VAs in P63/mmc / PET-OMAD-S (machine-learned potential) / unit cell volume (4 atoms): 58.74 Å³ / volume per atom: 14.68 Å³
TiSi<sub>2</sub>N<sub>4</sub> in No. 62 / r²SCAN / volume of the conventional unit cell: 280.3 Å³ / number of atoms in the cell: 28
SnGe<sub>5</sub>Si<sub>2</sub> in No. 160 / optB88-vdW / unit cell volume (hexagonal axes): 593.8 Å³ / number of formula units Z: 3 / volume per atom: 24.74 Å³
Sc<sub>5</sub>Y<sub>3</sub>N<sub>8</sub> in No. 99 / r²SCAN / volume of the unit cell: 203.5 Å³ / number of atoms in the cell: 16
LaMg<sub>3</sub>Zn in No. 11 / r²SCAN / volume of the unit cell: 246.6 Å³ / number of formula units Z: 2
Pd2PbSn3 in Fmm2 / GGA-PBEsol / unit cell volume (24 atoms): 508.8 Å³ / volume per atom: 21.20 Å³
magnesium silicon nitride in No. 166 / PET-MAD-S 1.6 (machine-learned potential) / volume of the conventional unit cell (hexagonal axes, Z = 3): 100.4 Å³
ordered Cd<sub>0.5</sub>Mg<sub>0.5</sub>CS<sub>3</sub> in No. 148 / GGA-PBE / unit-cell volume (hexagonal axes): 592.5 Å³ / number of atoms in the cell: 30
Nb<sub>2</sub>Se in No. 12 / r²SCAN / volume of the conventional unit cell: 731.9 Å³ / number of atoms in the cell: 36
pyrope garnet Mg<sub>3</sub>Al<sub>2</sub>Si<sub>3</sub>O<sub>12</sub> / GGA-PBEsol / unit-cell volume (Z = 8): 1507 Å³
Na<sub>8</sub>SeO<sub>3</sub> in No. 221 / PET-OMAD-S (machine-learned potential) / unit-cell volume: 204.5 Å³ / number of formula units Z: 1
NiAg<sub>4</sub>Al<sub>5</sub> in No. 156 / EAM (force field) (remark: doubtful: it relaxed to a cell whose proportions differ from the given one's by over 8%) / unit-cell volume: 163.5 Å³ / number of atoms in the cell: 10